Simulation summary

Within DFT-r2SCAN, BaPt4Ga6 (P-6m2, #187) is found to have a hull distance of 24 meV atom⁻¹, a cohesive energy of 4.54 eV per atom, an electronic DOS g(EF) of 0.37 per eV per atom, a bare linear specific-heat coefficient γb of 9.6 mJ/(mol K²), a density ρ of 11.33 g/cc and a ΔHf (incl. SOC) of -0.721 eV per atom.

ZrTiZnAl (P4mm, #99) was studied in DFT-r2SCAN, where its hull distance equals 70 meV atom⁻¹, its cohesive energy equals 4.20 eV per atom, its electronic DOS g(EF) equals 0.58 per eV per atom, its bare linear specific-heat coefficient γb equals 5.48 mJ/(mol K²) and its density ρ equals 5.55 g/cc.

In the lab, TaSi2 (P6222) shows a heat capacity of 65.34 J/(mol K) (298.15 K). Within DFT-r2SCAN, C40 TaSi2 (P6222) is found to have a constant-volume heat capacity at 50 K of 8.4 J/(mol K), a constant-volume heat capacity at 100 K of 29.4 J/(mol K), a constant-volume heat capacity at 200 K of 55.5 J/(mol K), a constant-volume heat capacity at 298 K of 64.8 J/(mol K), a constant-volume heat capacity at 600 K of 72.0 J/(mol K) and a constant-volume heat capacity at 1000 K of 73.8 J/(mol K).

Ti5NbC5 (Cm, #8) (double counting: fixed, bands: pbesol, kelvin: 600) was studied in PBEsol+DMFT at 600 K with a fixed double counting, where its magnetic-ion contribution to the states at the poorer edge of the DMFT gap (0 if there is no gap or a wide band sets it) equals 0.00 % and its electronic heat capacity coefficient by DMFT equals 9.71 mJ/(mol K²).

LiCa3AlAs2S2 (R3m) was studied in r2SCAN+rVV10, harmonic, where its upper bound over lower bound of the lowest forbidden phonon frequency range (DFT-r2SCAN, 1 if there is none) equals 1.04, its r2SCAN ZPE equals 40.4 meV atom⁻¹ and its phonon entropy at 298 K calculated with r2SCAN equals 248.4 J/(mol K).

Within r2SCAN+rVV10, MnCrS4 (C2/m, #12) is found to have a hull distance of 58 meV atom⁻¹, a cohesive energy of 4.04 eV per atom, an electronic DOS g(EF) of 0.36 per eV per atom, a bare linear specific-heat coefficient γb of 5.10 mJ/(mol K²) and a density ρ of 3.72 g/cc.

Sc4FeCu3 (P4/mmm, #123) was studied in DFT-r2SCAN, where its hull distance equals 60 meV atom⁻¹, its cohesive energy equals 4.23 eV per atom, its electronic DOS g(EF) equals 0.88 per eV per atom, its bare linear specific-heat coefficient γb equals 16.56 mJ/(mol K²) and its density ρ equals 5.26 g/cc.

Within DFT-r2SCAN, LaIr2Zn2 (P4/mmm, #123) is found to have a hull distance of 40 meV atom⁻¹, a cohesive energy of 4.80 eV per atom, an electronic DOS g(EF) of 0.46 per eV per atom, a bare linear specific-heat coefficient γb of 5.45 mJ/(mol K²), a density ρ of 11.48 g/cc and a ΔHf (incl. SOC) of -0.565 eV per atom.

Within r2SCAN+rVV10, Fr3P (P63/mmc, #194) is found to have a hull distance of 26 meV atom⁻¹, an electronic DOS g(EF) of 0.15 per eV per atom, a bare linear specific-heat coefficient γb of 1.40 mJ/(mol K²), a density ρ of 6.05 g/cc and a ΔHf (incl. SOC) of -0.263 eV per atom.

MoTeSe (R3m, #160) was studied in r2SCAN+rVV10, where its 50 K vibrational entropy equals 9.0 J/(mol K), its 100 K vibrational entropy equals 30.9 J/(mol K), its 200 K vibrational entropy equals 69.3 J/(mol K), its 298 K vibrational entropy equals 96.3 J/(mol K), its 600 K vibrational entropy equals 146.4 J/(mol K) and its 1000 K vibrational entropy equals 184.2 J/(mol K).

the compound NiIn was studied in DFT-r2SCAN, where its volumetric change from elements to compound equals -7.49 %, its formation energy relative to the pure elements equals -42.92 kJ/mol and its energy above competing phases equals -7.08 kJ/mol.

Within DFT-r2SCAN, Y2RuAg2 (I4/mmm, #139) is found to have a hull distance of 0.0 meV atom⁻¹, a cohesive energy of 4.41 eV per atom, an electronic DOS g(EF) of 0.40 per eV per atom, a bare linear specific-heat coefficient γb of 4.75 mJ/(mol K²) and a density ρ of 7.98 g/cc.

Within r2SCAN+rVV10, CdZnSe2 (R3m, #160) is found to have a 50 K vibrational entropy of 27.2 J/(mol K), a 100 K vibrational entropy of 65.2 J/(mol K), a 200 K vibrational entropy of 122.0 J/(mol K), a 298 K vibrational entropy of 159.2 J/(mol K), a 600 K vibrational entropy of 227.6 J/(mol K) and a 1000 K vibrational entropy of 278.0 J/(mol K).

Within PBEsol+DMFT, TiV2C2 (C2/m, #12) is found to have an electronic specific heat coefficient of 5.010 mJ/(mol K²).

TiPt4Al (Cmmm, #65) (+3% biaxial strain in the (001) plane) was studied in PBEsol+DMFT, where its electronic specific heat coefficient equals 6.462 mJ/(mol K²).

NiVTe (P-3m1) was studied in r2SCAN+rVV10, where its hull distance equals 157 meV atom⁻¹, its cohesive energy equals 4.39 eV per atom, its electronic DOS g(EF) equals 0.74 per eV per atom, its bare linear specific-heat coefficient γb equals 5.22 mJ/(mol K²), its density ρ equals 7.08 g/cc and its ΔHf (incl. SOC) equals -0.264 eV per atom.

Within r2SCAN+rVV10, Cd5TeS4 (R3m) is found to have a 50 K vibrational entropy of 79 J/(mol K), a 100 K vibrational entropy of 168 J/(mol K), a 200 K vibrational entropy of 302 J/(mol K), a 298 K vibrational entropy of 392 J/(mol K), a 600 K vibrational entropy of 561 J/(mol K) and a 1000 K vibrational entropy of 687 J/(mol K).

La4As2Cl3 (P-3m1, #164) was studied in r2SCAN+rVV10, where its hull distance equals 4 meV atom⁻¹, its cohesive energy equals 5.15 eV per atom, its electronic DOS g(EF) equals 0.47 per eV per atom, its bare linear specific-heat coefficient γb equals 9.99 mJ/(mol K²) and its density ρ equals 5.24 g/cc.

Within r2SCAN+rVV10, Ca2SnBr6 (P-31m) is found to have a constant-volume heat capacity at 50 K of 114.3 J/(mol K), a constant-volume heat capacity at 100 K of 178.2 J/(mol K), a constant-volume heat capacity at 200 K of 210.6 J/(mol K), a constant-volume heat capacity at 298 K of 217.8 J/(mol K), a constant-volume heat capacity at 600 K of 223.2 J/(mol K) and a constant-volume heat capacity at 1000 K of 224.1 J/(mol K).

BaPdAs (P-6m2, #187) was studied in PBEsol+DMFT, where its electronic specific heat coefficient equals 3.312 mJ/(mol K²).

Ag3In (Pmm2) was studied in DFT-r2SCAN, where its hull distance equals 23 meV atom⁻¹, its cohesive energy equals 2.78 eV per atom, its electronic DOS g(EF) equals 0.28 per eV per atom, its bare linear specific-heat coefficient γb equals 2.60 mJ/(mol K²) and its density ρ equals 9.86 g/cc.

Within PBEsol+DMFT, rutile VO2 (P42/mnm, #136) is found to have an electronic specific heat coefficient of 21.093 mJ/(mol K²).

Mg2NbIn4 (I4/mmm, #139) was studied in DFT-r2SCAN, where its hull distance equals 46 meV atom⁻¹, its cohesive energy equals 2.87 eV per atom, its electronic DOS g(EF) equals 0.46 per eV per atom, its bare linear specific-heat coefficient γb equals 7.56 mJ/(mol K²) and its density ρ equals 6.29 g/cc.

Experiment gives ThRu (Cmcm) a standard entropy of 61.3 J/(mol K) (orthorhombic, 298 K). Within r2SCAN, harmonic, CrB-type ThRu is found to have an upper bound over lower bound of the lowest forbidden phonon frequency range (DFT-r2SCAN, 1 if there is none) of 1, a r2SCAN ZPE of 18.4 meV atom⁻¹ and a phonon entropy at 298 K calculated with r2SCAN of 90.6 J/(mol K).